{"formula": "GeBiSbTe4", "sg": "R3m", "xc": "DFT (LDA)", "unit cell volume (hexagonal axes, 21 atoms) [Å³]": 640.4, "volume per atom [Å³]": 30.49}